Computed values

SrYCuTe2Se (Cmcm, #63)
functional: r2SCAN+rVV10
bulk modulus B$_0$: 50 GPa

Mg$_2$MnHfO$_6$ (R3, #146)
functional: r2SCAN+U
magnetic ordering (Curie) temperature: 7.0 K
mean-field transition temperature T$_{MF}$: 8.8 K
Curie–Weiss θ: 8.8 K
bandwidth of spin-wave excitations: 3.0 meV
spin-wave stiffness: 9.9 meV Å²
A$_{exch}$: 0.11 pJ/m